DFT-PBEsol gives WRu3Al2 (P4/mmm) a bulk modulus of 247 GPa. DFT-r2SCAN predicts that Ba2ErCu3O6 (P4/mmm) has a bulk modulus of 107 GPa. DFT-r2SCAN gives LaPd$_4$Sb (Cmmm, no. 65) a bulk modulus of 128 GPa. DFT-r2SCAN gives MoPt (P4/mmm, no. 123) a bulk modulus of 285 GPa. DFT-r2SCAN gives YSi (Pnma, no. 62) a bulk modulus of 93 GPa. DFT-r2SCAN gives NdSiBO5 (P31) a bulk modulus of 163 GPa. r²SCAN+rVV10 predicts that C$_4$H$_4$Li$_2$O$_6$ (P2$_1$/c, no. 14) has a bulk modulus of 36 GPa. DFT-r2SCAN gives Ag$_2$Au$_8$In (C2/m, no. 12) a bulk modulus of 123 GPa. DFT-r2SCAN predicts that MgPdAu$_4$ (C2/m, no. 12) has a bulk modulus of 141 GPa. r²SCAN+rVV10 gives Cs$_2$AsTe$_3$ (P2$_1$/c, no. 14) a bulk modulus of 15 GPa. DFT-r2SCAN gives Mg$_4$PdAg$_2$ (R$\bar{3}$m, no. 166) a bulk modulus of 64 GPa. DFT (LDA) predicts that SrPtZn (P$\bar{6}$2m, no. 189) has a bulk modulus of 80 GPa. PET-OMat-S (machine-learned potential) gives WHf$_2$O$_6$ (C2, no. 5) a bulk modulus of 37 GPa. PET-OMAD-S (machine-learned potential) predicts that Mg$_4$RhPd (P4/mmm, no. 123) has a bulk modulus of 66 GPa. r²SCAN+U gives LaMo$_2$O$_6$ (Pc, no. 7) a bulk modulus of 179 GPa. PET-MAD-S 1.6 (machine-learned potential) gives InB$_3$N$_2$P$_2$ (Pm, no. 6) a bulk modulus of 40 GPa. PET-OMat-S (machine-learned potential) predicts that HfNbC (Pmn21) (remark: doubtful: the cell is unstable against strain in DFT) has a bulk modulus of 209 GPa. DFT-r2SCAN gives Y$_2$Au$_4$Zn (C2/m, no. 12) a bulk modulus of 103 GPa. MACE-MPA-0 (machine-learned potential) predicts that Ba$_2$Y$_2$O$_5$ (C2/m, no. 12) has a bulk modulus of 97 GPa. r²SCAN+rVV10 predicts that Ac$_2$MgHfTe$_6$ (P2$_1$/c, no. 14) has a bulk modulus of 53 GPa. DFT-r2SCAN gives BaY$_2$ZnO$_5$ (I4/mcm, no. 140) a bulk modulus of 139 GPa. DFT (LDA) gives Ta$_2$Re (I4/mmm, no. 139) a bulk modulus of 286 GPa.